{"formula": "VCu", "sg": "P21/m", "xc": "r2SCAN", "unscreened plasma frequency [eV]": 3.39, "Fermi-surface rms average of v_F [×10⁵ m/s]": 3.34, "bulk resistivity × electron mean free path [×10⁻¹⁶ Ω m²]": 14.9, "lowest plasma frequency ω_p [eV]": 3.01, "largest principal value of ω_p [eV]": 3.79, "product of resistivity and electron mean free path along the most favourable axis [×10⁻¹⁶ Ω m²]": 12.0}
{"formula": "La₂InGa₂", "sg": "Cmmm", "xc": "r2SCAN", "unscreened plasma frequency [eV]": 2.97, "Fermi-surface rms average of v_F [×10⁵ m/s]": 4.14, "bulk resistivity × electron mean free path [×10⁻¹⁶ Ω m²]": 24.6, "lowest plasma frequency ω_p [eV]": 2.43, "largest principal value of ω_p [eV]": 3.69, "product of resistivity and electron mean free path along the most favourable axis [×10⁻¹⁶ Ω m²]": 16.6}
{"formula": "Ca₂Rh₃Bi", "sg": "R-3m", "xc": "r2SCAN", "unscreened plasma frequency [eV]": 3.47, "Fermi-surface rms average of v_F [×10⁵ m/s]": 4.25, "bulk resistivity × electron mean free path [×10⁻¹⁶ Ω m²]": 18.6, "lowest plasma frequency ω_p [eV]": 3.10, "largest principal value of ω_p [eV]": 4.11, "product of resistivity and electron mean free path along the most favourable axis [×10⁻¹⁶ Ω m²]": 15.5}
{"formula": "La6CuSb2", "sg": "P-62m", "xc": "r2SCAN+rVV10", "unscreened plasma frequency [eV]": 1.93, "Fermi-surface rms average of v_F [×10⁵ m/s]": 2.47, "bulk resistivity × electron mean free path [×10⁻¹⁶ Ω m²]": 35.3, "lowest plasma frequency ω_p [eV]": 1.67, "largest principal value of ω_p [eV]": 2.36, "product of resistivity and electron mean free path along the most favourable axis [×10⁻¹⁶ Ω m²]": 23.3}